DFT results

Crystal	Space group	Functional	Remark	Result
lithium tetrabromogallate	I$\bar{4}$	r2SCAN+rVV10	-	magnetic moment per formula unit 0.00 μB
NaLiPbO3	C2/m	PBEsol	-	total magnetic moment 0.00 μB per formula unit
GaSiP	Imm2	HSE06	-	total magnetic moment 0.00 μB per formula unit
Mn$_2$PaF$_{11}$	C2/c	r2SCAN+U	-	net magnetic moment 0.00 μB/formula unit
ZnSnBiSb	R3m	r2SCAN+rVV10	-	total spin moment 0.00 μB per formula unit
FeCoPd$_2$Mn$_2$Ni$_2$	P2/m	HSE06	another spin order may be lower	total spin moment 14.82 μB/formula unit
TiMnPt$_2$	I4/mmm	PBEsol	other calculations of this phase find no net moment	net moment per formula unit 3.25 μB
Zr$_3$TiN$_4$	R$\bar{3}$m	PBEsol	-	net moment per formula unit 0.00 μB
CoAlO$_3$	R$\bar{3}$	r2SCAN+U	-	magnetic moment 0.00 μB/formula unit
Ca$_2$Cd$_2$Te$_3$Se	C2	r2SCAN+rVV10	-	net moment per formula unit 0.00 μB
SrTe$_3$O$_8$	P4$_2$/m	HSE06+D3	-	total spin moment 0.00 μB per formula unit
KCaWReO$_8$	I4$_1$/a	r2SCAN	-	total magnetic moment per formula unit 0.00 μB
CoNi$_3$	P6$_3$/mmc	r2SCAN	-	magnetic moment 4.08 μB/formula unit
YbPtSi	Pnma	r2SCAN	-	net magnetic moment 0.00 μB per formula unit
VNi$_2$Zn	Fm$\bar{3}$m	r2SCAN	-	total spin moment 1.22 μB/formula unit
magnesium bismuthate	P4$_2$/mnm	r2SCANh	-	total spin moment 0.00 μB/formula unit